YNiAl in P-62m by DFT (PBEsol) → volume of the conventional unit cell (9 atoms) 158.4 Å³
CaPbBr4 in Pnc2 by rev-vdW-DF2 → volume of the conventional unit cell (12 atoms) 414.5 Å³, volume per atom 34.54 Å³
Ta3WC2N2 in No. 25 by r2SCAN meta-GGA → volume of the conventional unit cell 86.86 Å³, number of formula units Z 1
Hf-Zr compound HfZr in No. 65 by MS2 → volume of the conventional unit cell 87.67 Å³, number of atoms in the cell 4